{"compound": "Ba2SrSnO", "space_group": "Imma", "method": "r²SCAN+rVV10", "elastic stiffness constant C11 [GPa]": 76.2, "elastic stiffness constant C12 [GPa]": 27.1, "elastic stiffness constant C13 [GPa]": 31.6, "elastic stiffness constant C22 [GPa]": 75.8, "elastic stiffness constant C23 [GPa]": 27.9, "elastic stiffness constant C33 [GPa]": 73.4}
{"compound": "Ba4Sn2Bi5", "space_group": "P2/m", "method": "r²SCAN+rVV10", "elastic stiffness constant C46 [GPa]": 2.2}
{"compound": "Fe2CoGe", "space_group": "P4/mmm", "method": "DFT (r2SCAN)", "elastic stiffness constant C11 [GPa]": 181, "elastic stiffness constant C12 [GPa]": 124, "elastic stiffness constant C13 [GPa]": 116, "elastic stiffness constant C33 [GPa]": 246, "elastic stiffness constant C44 [GPa]": 91.6, "elastic stiffness constant C66 [GPa]": 123}
{"compound": "Co3Al4", "space_group": "R-3m", "method": "DFT (r2SCAN)", "elastic stiffness constant C11 [GPa]": 278, "elastic stiffness constant C12 [GPa]": 94.6, "elastic stiffness constant C13 [GPa]": 50.9, "elastic stiffness constant C33 [GPa]": 358, "elastic stiffness constant C44 [GPa]": 74.1, "elastic stiffness constant C14 [GPa]": 44.2}